1. AlCo3 [P-6m2], (11-20) surface plane, 3.8 Å thick: PBEsol+DMFT electronic specific heat coefficient 94.44 mJ/(mol K²)
2. V4Fe7RhSi4 [P-43m]: PBEsol+DMFT electronic specific heat coefficient 103.50 mJ/(mol K²)
3. Fe2Ca2N3 [C2/m]: PBEsol+DMFT electronic specific heat coefficient 20.328 mJ/(mol K²)
4. VTe2 [P-3m1]: PBEsol+DMFT electronic specific heat coefficient 21.915 mJ/(mol K²)
5. Cu2La2O5 [Pbam], (010) surface plane, 10.4 Å thick: PBEsol+DMFT electronic specific heat coefficient 13.779 mJ/(mol K²)
6. CoAg6Al [P4/mmm], +0.75% biaxial strain in the (001) plane: PBEsol+DMFT electronic specific heat coefficient 44.184 mJ/(mol K²)
7. TiNbCo4Al2 [P4/mmm]: PBEsol+DMFT electronic specific heat coefficient 48.200 mJ/(mol K²)
8. Cu3PdRuCo2 [Fmm2]: PBEsol+DMFT electronic specific heat coefficient 72.66 mJ/(mol K²)
9. Ga3RuSc3Ge2 [P-62m]: PBEsol+DMFT electronic specific heat coefficient 6.066 mJ/(mol K²)
10. β-V2N [P-31m]: PBEsol+DMFT electronic specific heat coefficient 5.022 mJ/(mol K²)
11. WRu4 [I4/m]: PBEsol+DMFT electronic specific heat coefficient 14.545 mJ/(mol K²)
12. PtTiSi [Pnma]: PBEsol+DMFT electronic specific heat coefficient 1.302 mJ/(mol K²)